First-principles data

compound & symmetry & method & remark & result \\
\hline
monoclinic Y$_{2}$Ru$_{2}$Ge & C2/c, No. 15 & r²SCAN & - & energy above hull 60 meV/atom; cohesive energy 5.51 eV/atom; states at Fermi level 0.21 per eV per atom; unenhanced Sommerfeld coefficient 2.45 mJ/(mol K²); density 7.49 g/cm³ \\
tetragonal Sc$_{3}$CoCu$_{2}$ & P4/mmm, No. 123 & PBEsol+DMFT & - & electronic heat capacity coefficient γ 13.566 mJ/(mol K²) \\
Al–Y–Ni metallic glass (75 at.% Al, 13.3 at.% Y and 11.7 at.% Ni) & - & r²SCAN & a learned potential made the glass & states at Fermi level 0.38 per eV per atom; bare Sommerfeld coefficient 1.08 ×10⁻⁴ k_B/K per atom \\
orthorhombic La$_{3}$IrIn$_{2}$ & Cmmm, No. 65 & r²SCAN & - & energy above hull 97 meV/atom; cohesive energy 4.58 eV/atom; states at Fermi level 0.94 per eV per atom; unenhanced Sommerfeld coefficient 13.20 mJ/(mol K²); density 7.55 g/cm³; formation energy with spin-orbit coupling -0.619 eV/atom \\
CaMg3Ga2 & Immm & r²SCAN & - & energy above hull 17 meV/atom; cohesive energy 2.43 eV/atom; states at Fermi level 0.29 per eV per atom; unenhanced Sommerfeld coefficient 4.14 mJ/(mol K²); density 3.11 g/cm³ \\
monoclinic Zr$_{2}$Ti$_{2}$C$_{3}$ & C2/m, No. 12 & PBEsol+DMFT & - & electronic heat capacity coefficient γ 7.301 mJ/(mol K²) \\
orthorhombic Fe$_{6}$GeTe$_{6}$S$_{2}$ & C222, No. 21 & r²SCAN+rVV10, harmonic & - & ratio of the lowest phonon gap's upper edge to its lower (1 if there is no gap) by r2SCAN 1.04; zero-point energy by r2SCAN 30.0 meV per atom; vibrational entropy at 298 K by r2SCAN 554 J/(mol K) \\
orthorhombic Ti$_{12}$Ga$_{3}$Sb & Pmmm, No. 47 & r²SCAN & - & energy above hull 14 meV/atom; cohesive energy 4.56 eV/atom; states at Fermi level 0.97 per eV per atom; unenhanced Sommerfeld coefficient 36.6 mJ/(mol K²); density 5.63 g/cm³; formation energy with spin-orbit coupling -0.356 eV/atom \\